* NbVAs (Pnma): DFT-r2SCAN (remark: metallic, and in good metals electrons carry most of the heat) bulk over shear modulus 2.21, longitudinal sound speed 6.37 km/s, transverse sound speed 3.38 km/s, mean sound speed 3.78 km/s, Debye temperature 455 K, minimum lattice thermal conductivity 1.2 W/(m K)
* orthorhombic Ag2Si2O5 (Pbcn), hole transport: r2SCAN + spin-orbit coupling highest power factor over relaxation time (300 K) 10 ×10¹⁰ W/(m K² s), highest power factor over relaxation time (600 K) 15 ×10¹⁰ W/(m K² s), highest power factor over relaxation time (900 K) 14 ×10¹⁰ W/(m K² s)
* monoclinic La2ZnIn3 (Cm): DFT-r2SCAN electrons per atom (filled shells, In 5s) 1.1, band centre from the Fermi level (filled shells, In 5s) -5.95 eV, electrons per atom (filled shells, In 5p) 2.2, band centre from the Fermi level (filled shells, In 5p) -2.36 eV
* WFe4Ni (F-43m): DFT-r2SCAN bulk modulus 154 GPa
* (NO)(BF4) (Pnma), (102) surface: r2SCAN+rVV10 surface energy 0.27 J/m2
* monoclinic Rb2Gd4Ag4S9 (C2/m): DFT-r2SCAN energy above hull 10 meV/atom, cohesive energy 4.49 eV/atom, density 5.45 g/cm³
* rhombohedral AgIrF6(01-12) surface (R-3), F termination above 2 F: DFT-r2SCAN tensile surface stress averaged over directions 0.3 N/m
* monoclinic NaCuMgS2 (P2/c): DFT-r2SCAN formation energy -1.09 eV/atom
* monoclinic Sr2AuGa2 (C2/m): DFT-r2SCAN electrons per atom (filled shells, Au 5d) 9.7, band centre from the Fermi level (filled shells, Au 5d) -4.75 eV, electrons per atom (filled shells, Ga 4s) 1.5, band centre from the Fermi level (filled shells, Ga 4s) -6.03 eV, electrons per atom (filled shells, Ga 4p) 2.8, band centre from the Fermi level (filled shells, Ga 4p) -1.78 eV
* Sc8Ni2Ag (C2/m): DFT-r2SCAN states at the Fermi level per eV per atom of its element (Sc 3d) 0.78, states at the Fermi level per eV per atom of its element (Ni 3d) 0.27, states at the Fermi level per eV per atom of its element (Ag 4d) 0.041
* CdSbP (C2): r2SCAN + spin-orbit coupling (remark: The undoped crystal's own electrons and holes change the coefficient by 10 μV/K or more up to 10¹⁸ per cm³ at 600 K and up to 10¹⁹ at 900 K, and the second set's often at heavier doping and lower temperature too. Those values hang on the gap, and on giving electrons and holes the same relaxation time. r2SCAN usually makes a gap too narrow. HSE06 gives these bands a gap of 0.69 eV) undoped conductivity over relaxation time (best conducting, 300 K) 0.00042 ×10¹⁸ per Ω m s, undoped conductivity over relaxation time (best conducting, 600 K) 0.12 ×10¹⁸ per Ω m s, undoped conductivity over relaxation time (best conducting, 900 K) 0.98 ×10¹⁸ per Ω m s, undoped conductivity over relaxation time (second, 300 K) 0.00019 ×10¹⁸ per Ω m s, undoped conductivity over relaxation time (second, 600 K) 0.059 ×10¹⁸ per Ω m s, undoped conductivity over relaxation time (second, 900 K) 0.54 ×10¹⁸ per Ω m s
* NiGa2O4 (P4122), at 600 K: r2SCAN+U cubic forces at classical thermal displacements percent of harmonic 21, four phonon percent of heat carrying phonons scattering 7, tunnelling percent of conductivity 6
* hexagonal La2Y3Si3C(10-12) surface (P6_3/mcm): DFT-r2SCAN surface energy 0.74 J/m2
* rhombohedral Hf4TaMo7 (R-3m): DFT-r2SCAN formation energy -0.17 eV/atom
* monoclinic C15H12Cl2N2O3 (Cc): r2SCAN+rVV10 nearest neighbours (C–Cl) 1.73 Å
* Mn3Si (Pmmn), (100) surface, 8.2 Å film: DFT-PBEsol (remark: doubtful) surface energy 2.31 J/m2
* rhombohedral SrCu2Ga (R-3m): DFT-r2SCAN root mean square Fermi speed 0.75 ×10⁶ m/s, coupling weighted logarithmic mean phonon energy 10 meV, coupling weighted root mean square phonon energy 13 meV, lambda times mean square phonon energy 71 meV², phonon energy below which half of lambda lies 8.9 meV, highest phonon energy 31 meV
* hexagonal Re7MnB16 (P-6m2): DFT-r2SCAN largest atomic moment 1.14 μB, magnetisation 0.00 T, size of the spin polarisation at Fermi level 0.00 %, lead of parallel spins over the best other order -39 meV per magnetic atom
* tetragonal FeNi (I4_1/amd): DFT-r2SCAN field gradient Vzz (Fe) -2.16 ×10²¹ V/m², field gradient's asymmetry (Fe) 0.00, field gradient Vzz (Ni) 0.03 ×10²¹ V/m²
* hexagonal Th8PaNi18Ir27 (P6/mmm): DFT-r2SCAN volume 16.1 Å³/atom
* alpha-PbO2-type germania, Ge–O antisite pair, charge: 0: DFT-r2SCAN (remark: ends as another defect, in which an exchanged atom lies far from the site that it was given) energy to exchange two nearby atoms 13.40 eV
* orthorhombic ScNiB4 (Pbam): DFT-r2SCAN states at the Fermi level 0.30 per eV per atom
* orthorhombic TaAgInSn (Pmmm): PET-OMAD-S (machine-learned potential) lowest optical phonon at the zone centre (negative if imaginary) 80.11 cm⁻¹
* orthorhombic Ba3AlS4Cl (Pnma): r2SCAN+rVV10 mean electron effective mass 0.89 m_e
* Ti2NbS6 (C2/m): r2SCAN+rVV10 colour CIELAB (L*) 70, colour CIELAB (a*) -2, colour CIELAB (b*) 26, colour CIELAB (C*) 26
* monoclinic Sr2FeRuO6 (C2/m): r2SCAN+U and HSE06 highest polar longitudinal frequency 759 cm-1
* rhombohedral CaMg2Zn9 (R-3m): DFT-r2SCAN bulk modulus 75 GPa
* rhombohedral CaSn2Sb2 (R-3m): r2SCAN+rVV10 volume 30.4 Å³/atom
* tetragonal MnNi3Zn2 (P4/mmm): DFT-r2SCAN absorption of a small sphere in water (400 to 700 nm) 21 μm²/μm³, absorption of a small sphere in water (700 to 1350 nm) 6.4 μm²/μm³
* hexagonal Sr6GaN5 (P6_3/mcm): r2SCAN+rVV10 largest acousto-optic figure of merit for longitudinal sound 1.69 10⁻¹⁵ s³/kg, largest Brillouin figure n⁷p²/ρv 29.1 10⁻⁹ m² s/kg, change of the mean refractive index with pressure 1.78 10⁻³ per GPa, largest stress-optic coefficient 7.91 per TPa
* hexagonal CaZnGe (P6_3/mmc): SevenNet-0 (machine-learned potential) formation energy -0.54 eV/atom
* tetragonal YRu2Ga2C (P4/mmm): DFT-r2SCAN interband ε2 (0.5 eV) 66, interband ε2 (0.75 eV) 36, interband ε2 (1 eV) 31, interband ε2 (1.25 eV) 25, interband ε2 (1.5 eV) 18, interband ε2 (2 eV) 15